Simulation summary

DFT (PBEsol) predicts that CsK2Au3C6 (space group C2/m) has a volume of the conventional unit cell of 612.0 Å³ and a number of atoms in the cell of 24. DFT (PBEsol) gives Tl9ScY2 (space group P-3m1) a volume of the conventional unit cell of 301.3 Å³ and a number of atoms in the cell of 12. r2SCAN meta-GGA gives RuFe (space group P63/mmc) a cell volume (4 atoms) of 51.88 Å³ and a volume per atom of 12.97 Å³. PET-OMat-S (machine-learned potential) gives MAX-phase Nb2CGe a cell volume of 116.7 Å³ and a number of formula units Z of 2.